Calculated properties

[PBEsol] Rh3NiGa2 (space group P-3m1), +2.25% shear strain between [0001] and [11-20]: calculated band gap = 0.00 eV
[HSE06] Ra2MnUO6 (space group Fm-3m): calculated band gap = 2.51 eV
[B1WC] In5GaP4Sb2 (space group C222, orthorhombic), -0.5% uniaxial strain along [010]: calculated band gap = 0.63 eV
[sX-LDA] ZrWSe3Te (space group P3m1, trigonal), at 4 GPa: calculated band gap = 0.00 eV
[HSE06] silicon: calculated band gap = 1.14 eV; vs experimental value: band gap = 1.12 eV (diamond structure)
[r²SCAN] La2CuN (space group Cmcm, orthorhombic): calculated band gap = 0.00 eV
[r²SCAN+U+rVV10] Fr2MnCl6 (space group Fm-3m): calculated band gap = 1.31 eV
[HSE06] ScCu2Zn (space group Fm-3m, cubic), on the lattice of ScAu2Zn: calculated band gap = 0.00 eV
[HSE06] cadmium metastannate (space group P2_1/m, monoclinic): calculated band gap = 2.44 eV; vs experimental value: CdSnO3 (perovskite): band gap = 3.0 eV
[HSE06] Bi3SbSe3 (space group P2_1/m, monoclinic) (remark: without spin-orbit coupling): calculated band gap = 0.69 eV
[HSE06] Cs2NaSnSb2 (space group Ibam, orthorhombic): calculated band gap = 0.00 eV
[HSE06] Ga4AlBP4Sb2 (space group Cm, monoclinic), on the lattice of Ga4AlBAs4Sb2: calculated band gap = 1.19 eV
[PBEsol] LiCdInSe3 (space group Cm), (010) surface, 8.4 Å film: calculated band gap = 1.77 eV
[HSE06] Cs4La3PuTe8 (space group R-3m, rhombohedral): calculated band gap = 1.92 eV
[r²SCAN+rVV10] Cs2TlI5 (space group I4mm, tetragonal): calculated band gap = 0.72 eV
[HSE06] CsK2Cr3Te6 (space group C2/m), spins ferromagnetic: calculated band gap = 0.69 eV
[HSE06] La3SbO3 (space group C2/m, monoclinic): calculated band gap = 1.27 eV
[LDA] LaYP2 (space group R-3m, rhombohedral): calculated band gap = 0.00 eV
[r²SCAN] Ba2SrRuO6 (space group Fm-3m, cubic): calculated band gap = 0.00 eV
[HSE06] Cs2RbRhCl6 (space group Fm-3m, cubic): calculated band gap = 3.51 eV
[DD-RSH-CAM+SOC] Ge2SO3 (space group Cm, monoclinic): calculated band gap = 2.91 eV
[HSE06] Pt0.619Nb0.381Se2 (space group P-3m1, trigonal), statistically disordered mixed crystal: calculated band gap = 0.29 eV
[PBEsol] RhSn2 (space group Fm-3m): calculated band gap = 0.00 eV; vs experimental value: RhSn2 (C16, I4/mcm): band gap = 0 eV (a metal, no gap)
[HSE06] Sr3CaRe2N6 (space group P-3m1, trigonal): calculated band gap = 2.82 eV
[r²SCAN+rVV10] WReSSe3 (space group Pmn2_1, orthorhombic): calculated band gap = 0.00 eV
[evGW0@PBEsol] zinc blende boron phosphide, -3.6% biaxial strain in the (111) plane: calculated band gap = 1.65 eV; vs experimental value: unstrained BP (F-43m): band gap = 2.0 eV (298 K)
[vdW-DF2] MnO2 (space group Fd-3m), (001) surface, 4.0 Å film (remark: not the ground state; doubtful: the gap is so narrow that the bands may be crossed or inverted): calculated band gap = 0.02 eV; vs experimental value: bulk MnO2 (β, P42/mnm): band gap = 0.26 eV
[r²SCAN+U+rVV10] MnCr2O8 (space group P-3, trigonal): calculated band gap = 1.75 eV
[DD-r²SCANH] In3AlS6 (space group Cm, monoclinic), +2.4% shear strain between [100] and [010] (remark: doubtful: the cells may differ in a second way, such as a distortion that only some of them made, so their differences needn't come from the stated change): calculated band gap = 1.98 eV
[r²SCAN+U] Fe(TeO3)F (space group P2_1/c, monoclinic): calculated band gap = 2.67 eV
[HSE06+D3(BJ)] Bi2Sb3GaTe9 (space group Cm, monoclinic), 2D form, 2 layers: calculated band gap = 0.54 eV
[r²SCAN] Ti4VN4 (space group I4/m, tetragonal): calculated band gap = 0.00 eV